First-principles data

* Ga2CuIr4Sc [P4/mmm]: r2SCAN formation energy -0.54 eV/atom
* BaH6F8 [P-62c]: r2SCAN hole mass (along c) 15 m_e
* Cu3Y3Sb4 [I-43d], vanadium at the copper position, Δμ at the growth limit of lowest defect ΔHf: r²SCAN with HSE06 band edges formation energy with Fermi level in mid gap 2.26 eV
* IrNiCa2O6 [C2/m]: r²SCAN+U energy above hull 26 meV/atom, density 6.21 g/cm³, formation energy with spin-orbit coupling -2.007 eV/atom
* Ga2Yb [P6/mmm]: r2SCAN shear modulus 38.3 GPa, Young's modulus 93.1 GPa, Poisson ratio 0.22, density 8.47 g/cm³, hydrostatic bulk modulus 41.7 GPa, universal anisotropy index 4.5
* Mg(0001) on BN(110) (zinc blende structure): r²SCAN+rVV10 (remark: this method failed its lab check) work of separation 0.76 J/m², work of adhesion (at most twice the metal's surface energy) 0.76 J/m², contact angle 81 degrees
* Mn6C2N [P-31m]: r2SCAN elastic constant (C11) 299 GPa, elastic constant (C12) 122 GPa, elastic constant (C13) 104 GPa, elastic constant (C33) 323 GPa, elastic constant (C44) 94.7 GPa, elastic constant (C15) 7.5 GPa
* C16H13ClN2O3 [Cc]: r²SCAN+rVV10 energy above hull 273 meV/atom, cohesive energy 5.11 eV/atom, density 1.54 g/cm³
* RhAlCa2O6 [C2/m]: r2SCAN Curie temperature 154 K, mean field temperature 231 K, Curie Weiss temperature 231 K, magnon bandwidth 117 meV
* ZnNi4Ca2As3 [P-4m2]: r2SCAN width of hyperbolic range 0.00 eV, mean interband ε2 from 800 to 2500 nm 26
* GaRu2B [Cmcm]: r2SCAN mean interband ε2 from 800 to 2500 nm 15
* NbTi5C2As2 [Amm2]: r²SCAN+rVV10 density of states within about 0.2 eV of the Fermi level 0.399 states/eV per atom